Computed values

1. Li3Ce2MnS6 (C2/m): r2SCAN mean Bader charge (Li) 0.91 e, mean Bader charge (Ce) 1.93 e, mean Bader charge (Mn) 1.29 e, mean Bader charge (S) -1.31 e
2. AgCrSe2 (silver chromium diselenide) (R-3m): r2SCAN largest spin moment within a sphere 2.90 μB; vs measured: AgCrSe2 (R3m): ordered moment 2.7 μB (for Cr, neutron diffraction)
3. Zr2O(AsO4)2 (C2/m), (20-1) facet, O-terminated, with O and As beneath: r2SCAN calculated gap at face 4.39 eV
4. Ga2Al2N3P (P3m1), under biaxial strain of +1.6% in the (0001) plane: PBEsol lowest optical phonon at the zone centre (negative if imaginary) 72.81 cm⁻¹
5. a-Sc0.49Zr0.3Hf0.21O1.75: r2SCAN+rVV10 (remark: a learned potential made the glass) electronic dielectric constant 4.46, static dielectric constant 23.3
6. ZnMnTe2 (R3m), at a temperature of 300 K: r2SCAN+rVV10 lattice thermal conductivity within one 100 nm grain (a) 4.1 W/(m K), lattice thermal conductivity within one 100 nm grain (b) 4.1 W/(m K), lattice thermal conductivity within one 100 nm grain (c) 3.5 W/(m K)
7. SrPb3O (P4/nmm): r2SCAN bulk modulus 43 GPa
8. a-Si0.56Mg0.32Y0.12O1.62: r2SCAN+rVV10 (remark: a learned potential made the glass) Cahill-Pohl minimum thermal conductivity at 300 K 1.1 W/(m K), Cahill-Pohl minimum thermal conductivity at high temperature 1.3 W/(m K), longitudinal speed of sound 6.05 km/s, transverse speed of sound 3.35 km/s